Calculated properties

Mn$_2$RuGaN [P4/mmm] by DFT (PBEsol) → conventional cell volume 55.79 Å³, number of formula units Z 1
Pb3Sn2S5 [C2/m] by PET-OMat-S (machine-learned potential) → cell volume 524.3 Å³, number of atoms in the cell 20
VPb2 [P6222] by MACE-MPA-0 (machine-learned potential) (remark: not the ground state; doubtful: it relaxed to a cell whose proportions differ from the given one's by over 8%) → conventional cell volume (9 atoms) 222.5 Å³, volume per atom 24.72 Å³
Ag$_8$Zn$_2$In [C2/m] by r2SCAN meta-GGA → unit cell volume (22 atoms) 376.0 Å³
Ge3Sn [P-3m1] by DFT (PBEsol) → volume of the unit cell 205.5 Å³, number of formula units Z 2
Ni4AlGe3 [Im-3m] by r2SCAN+rVV10 → volume of the unit cell (Z = 2) 194.1 Å³, volume per atom 12.13 Å³
Rb$_3$Cu$_3$Co$_2$S$_6$ [C2] by r2SCAN meta-GGA → volume of the unit cell 600.6 Å³, number of formula units Z 2
Zn2STe [P3m1] by DFT-LDA → cell volume (4 atoms) 91.58 Å³
Li2MgTl [Fm-3m] by DFT (PBEsol) → unit-cell volume 295.4 Å³, number of atoms in the cell 16
P (phosphorus) [R-3m] by SevenNet-0+D3(BJ) (machine-learned potential) → cell volume (hexagonal axes, 24 atoms) 566.4 Å³
C$_8$H$_8$BrNTe$_2$ [P2$_1$] by rVV10 → unit cell volume 519.7 Å³, number of formula units Z 2
Pd$_3$In [R-3m] by optPBE-vdW → unit cell volume (hexagonal axes, 12 atoms) 199.9 Å³